Computed values

Task: estimate the r2SCAN+U result for BaTm2NiO5 (space group Pnma).
Answer: n-type DOS effective mass 2.9 mₑ, N<sub>c</sub> at 300 K 1.2e+20 per cm³, energy separation to the next conduction band of the same spin 0.28 eV, valence-band hole effective mass 2.7 mₑ, m<sub>dh</sub>* 6.3 mₑ and effective density of states at the valence band edge at 300 K 3.9e+20 per cm³

Q: What does DFT (PBEsol) give for BaPtH2 (space group R-3m) (remark: doubtful: it relaxed to a cell whose proportions differ from the given one's by over 8%)?
A: The electron effective mass m* is 0.43 mₑ.